KAuSe [Cmcm, #63], calculated at 300 K; r2SCAN+rVV10; isochoric heat capacity Cv: 1.41 MJ/(m³ K); 100 × F$_{cubic}$/F$_{harmonic}$ at classical thermal displacements: 25
K$_{2}$Mg(CO$_{3}$)$_{2}$ [R$\bar{3}$m, #166], calculated at 300 K; r²SCAN; isochoric heat capacity Cv: 2.30 MJ/(m³ K)
quadruple perovskite Fe$_4$Cu$_3$DyO$_{12}$ [Im$\bar{3}$], T = 600 K; r2SCAN+U; isochoric heat capacity Cv: 3.86 MJ/(m³ K); 100 × F$_{cubic}$/F$_{harmonic}$ at classical thermal displacements: 20
chantalite (CaAl$_{2}$SiO$_{4}$(OH)$_{4}$), calculated at 300 K; r²SCAN; isochoric heat capacity Cv: 2.72 MJ/(m³ K)
Ca6Co(CN2)2N3 [P21212], at 600 K; r²SCAN; isochoric heat capacity Cv: 2.53 MJ/(m³ K); heat-capacity-weighted mean anharmonic linewidth relative to frequency (%): 6.7
LiHSeO$_{3}$ [P2$_{1}$2$_{1}$2$_{1}$, #19], calculated at 300 K; r²SCAN; isochoric heat capacity Cv: 2.18 MJ/(m³ K)